{"formula": "Ag2BeSnSe4", "sg": "#121", "xc": "r2SCAN+rVV10", "distance to the convex hull [meV per atom]": 54, "cohesive energy [eV atom⁻¹]": 3.46, "mass per unit volume [g/cm^3]": 5.68, "spin-orbit-corrected formation energy per atom [eV atom⁻¹]": -0.394}
{"formula": "C13H13BrN2O2", "sg": "#4", "xc": "r2SCAN+rVV10", "2p orbital population per C atom (occupied states)": 2.7, "occupied C 2p band center relative to the valence band maximum [eV]": -5.37, "1s orbital population per H atom (occupied states)": 0.7, "occupied H 1s band center relative to the valence band maximum [eV]": -5.90, "2p orbital population per O atom (occupied states)": 4.4, "occupied O 2p band center relative to the valence band maximum [eV]": -4.47}
{"formula": "CsTmSiS4", "sg": "#19", "xc": "r2SCAN and r2SCAN+rVV10", "index of refraction for a-polarized light": 2.158, "refractive index nb (E ∥ b)": 2.119, "n (E ∥ c)": 1.953}
{"formula": "TlRhMo2O8", "sg": "#164", "xc": "r²SCAN", "calculated bandgap energy [eV]": 2.07}
{"formula": "HfV6Mn2", "sg": "#12", "xc": "r²SCAN", "calculated bandgap energy [eV]": 0.00}
{"formula": "V2CrGe", "sg": "#131", "xc": "r²SCAN", "V 3d partial density of states at the Fermi level per eV per V atom": 0.72, "Cr 3d partial density of states at the Fermi level per eV per Cr atom": 0.50, "Ge 4s partial density of states at the Fermi level per eV per Ge atom": 0.009, "Ge 4p partial density of states at the Fermi level per eV per Ge atom": 0.061}
{"formula": "Al3O3N", "sg": "R-3m", "case": "C on O's site, in the growth that favours it most", "xc": "r2SCAN with HSE06 band edges", "remark": "further charges may be stable", "formation energy with the Fermi level at midgap [eV]": 3.70}
{"formula": "BiGaIr2S6", "sg": "#11", "case": "Ir antisite on the Ga site", "xc": "r2SCAN with HSE06 band edges", "remark": "further charges may be stable", "emission FWHM at 300 K for hole capture in charge state -2 [eV]": 0.29}
{"formula": "ScPt(110)/CuInO2(01-12) junction", "xc": "r2SCAN+rVV10", "remark": "this method failed a lab check: work of separation", "W_sep [J m-2]": 2.18}
{"formula": "Sn5O2(PO4)2", "sg": "#2", "case": "(001) face, O termination above O and P, from the bulk band edges", "xc": "HSE", "VBM depth below vacuum [eV]": 6.11}
{"formula": "Zr2VAlN2", "sg": "#44", "xc": "GGA-PBEsol", "lowest zone-center optical phonon frequency (negative if imaginary) [cm⁻¹]": -58.19}
{"formula": "ordered AlSb0.5P0.5", "sg": "#115", "xc": "r2SCAN and r2SCAN+rVV10", "remark": "signs depend on the cell's orientation", "clamped-ion electro-optic coefficient r13 [pm/V]": -1.54, "clamped-ion electro-optic coefficient r51 [pm/V]": -1.50}
{"formula": "hexagonal delafossite YCuO2", "case": "interstitial Y", "xc": "r2SCAN with HSE06 band edges", "emission FWHM at 300 K for hole capture in charge state +1 [eV]": 0.38}
{"formula": "Pnma SrGd2O4(100) on P63/mmc Al5C3N(0001)", "xc": "r2SCAN+rVV10", "W_sep [J m-2]": 1.04, "shortest interatomic distance across the interface [Å]": 1.83, "dipole potential step across the interface [eV]": -2.16}
{"formula": "TaTe3", "sg": "#63", "xc": "r2SCAN+rVV10", "resistivity × MFP, worst axis [×10⁻¹⁶ Ω m²]": 110}
{"formula": "Rb2NbBr6", "sg": "#139", "xc": "r2SCAN+rVV10", "mean Bader atomic volume of rubidium [Å³]": 28.7, "mean Bader atomic volume of niobium [Å³]": 13.2, "mean Bader atomic volume of bromine [Å³]": 36.5}